Calculated properties

4H-SnS$_{2}$, T = 300 K by r²SCAN+rVV10 → frequency at which the normalised accumulated lattice thermal conductivity reaches 50% 55 cm-1, frequency at which the normalised accumulated lattice thermal conductivity reaches 90% 131 cm-1
chalcopyrite BeSiAs$_{2}$ by derived from AMSET without the carriers' screening of phonons (r²SCAN's bands fitted to HSE06's, with spin-orbit coupling), and from the phonons' Boltzmann equation (r²SCAN) → peak p-type ZT at 600 K with the lattice thermal conductivity scaled from 300 K 0.0463
Ta$_{2}$Co$_{9}$Ni [P4/mmm, no. 123] by PBEsol → polycrystalline transverse sound velocity 3.168 km s⁻¹, θ$_{D}$ from elastic constants 469.3 K
HgBr$_{2}$ [P3m1, no. 156], fixed CdBr$_{2}$ cell by rVV10 → lowest ω$_{opt}$(Γ) (< 0 if imaginary) 13.79 cm-1
B1 ScP by r2SCAN → mean Bader atomic volume of scandium 10.5 Å^3, mean Bader atomic volume of phosphorus 27.1 Å^3
Ba$_{4}$Co$_{2}$S$_{4}$I$_{5}$ [I4/m, no. 87] by r²SCAN+rVV10 → energy above the convex hull 0.0 meV atom⁻¹, E$_{coh}$ 4.27 eV per atom, crystal density 4.94 g/cc, formation energy E$_{f}$ calculated with spin–orbit coupling (SOC) -1.695 eV per atom
non-crystalline B$_{23.2}$Si$_{15.5}$O$_{52.1}$N$_{9.2}$ by r²SCAN+rVV10 (remark: a learned potential made the glass) → harmonic specific heat at 100 K 0.289 kJ/(kg K), harmonic specific heat at 150 K 0.442 kJ/(kg K), harmonic specific heat at 200 K 0.579 kJ/(kg K), harmonic specific heat at 250 K 0.701 kJ/(kg K), harmonic specific heat at 300 K 0.807 kJ/(kg K), harmonic specific heat at 400 K 0.979 kJ/(kg K)
ZrSiO$_{4}$(100) covered by Bi$_{2}$O$_{2}$Te(101) by r²SCAN+rVV10 → interfacial work of separation 0.57 J/m², closest atomic contact across the interface 1.98 Å, potential step due to the interface dipole -1.36 eV
K4AgCd3F12 [Im-3m] by r2SCAN → average net Bader charge per K atom 0.92 e, average net Bader charge per Ag atom 1.26 e, average net Bader charge per Cd atom 1.50 e, average net Bader charge per F atom -0.78 e
Ba$_{3}$SnTeS$_{4}$ [Cmcm, no. 63], Sn vacancy ($\mathrm{V_{Sn}}$) by r²SCAN+rVV10 with HSE06 band edges (remark: further charges may be stable) → ε(+2/0) − E$_{v}$ 0.78 eV, E$_{c}$ − ε(+2/0) 1.98 eV, ε(0/−2) − E$_{v}$ 1.44 eV, E$_{c}$ − ε(0/−2) 1.32 eV, ε(−2/−4) − E$_{v}$ 1.70 eV, E$_{c}$ − ε(−2/−4) 1.06 eV
Hg$_{2}$CdS$_{3}$ [Cc, no. 9] by r²SCAN+rVV10 → energy above the convex hull 32 meV atom⁻¹, E$_{coh}$ 2.40 eV per atom, crystal density 6.64 g/cc, formation energy E$_{f}$ calculated with spin–orbit coupling (SOC) -0.398 eV per atom
ZrTiMn$_{4}$ [F$\bar{4}$3m, no. 216], double counting: fixed, bands: pbesol, kelvin: 600 by PBEsol+DMFT at 600 K with a fixed double counting → magnetic-ion character at the poorer band edge in DMFT, set to 0 if gapless or if a wide band determines the gap 0.00 %